At the r2SCAN level, MgPd2Sb (Fm-3m) shows a crystallographic density Dx of 8.72 g/cc, a cohesion energy of 3.71 eV atom⁻¹ and a N(EF) of 0.30 per eV per atom.
According to r2SCAN, V₂O₅ (I2₁3) has a crystallographic density Dx of 1.49 g/cc, an E_compound − E_competing phases of 72 meV atom⁻¹ and a cohesion energy of 5.77 eV atom⁻¹. Experimentally, V2O5 (Pmmn) has a density of 3.357 g/cm³. Experimentally, V2O5 (orthorhombic, Pmmn) has a cohesive energy of 3802 kJ/mol (atomization energy at 0 K).
According to r²SCAN+rVV10, YBiO₄ (P2/c) has a crystallographic density Dx of 7.71 g/cc, an E_compound − E_competing phases of -17 meV atom⁻¹ and a cohesion energy of 5.33 eV atom⁻¹.
According to r²SCAN+U, LiV₄OF₇ (P4mm) has a crystallographic density Dx of 3.98 g/cc and an E_compound − E_competing phases of 203 meV atom⁻¹.
At the r²SCAN+rVV10 level, BaPb₂Cl₆ (P6̄) shows a crystallographic density Dx of 5.40 g/cc, an E_compound − E_competing phases of 14 meV atom⁻¹ and a cohesion energy of 3.78 eV atom⁻¹.
At the r2SCAN level, KLu(SO₄)₂ (R3̄) shows a crystallographic density Dx of 3.97 g/cc, an E_compound − E_competing phases of -13 meV atom⁻¹ and a cohesion energy of 5.05 eV atom⁻¹.
At the r²SCAN+U level, FeOF (Cmcm) shows a crystallographic density Dx of 4.09 g/cc. When FeOF (rutile, P42/mnm) is measured, the density is 4.58 g/cm³ (X-ray density, X-ray cell).
According to r²SCAN+rVV10, NbTeI (R3m) has a crystallographic density Dx of 6.91 g/cc, an E_compound − E_competing phases of 53 meV atom⁻¹ and a cohesion energy of 4.14 eV atom⁻¹.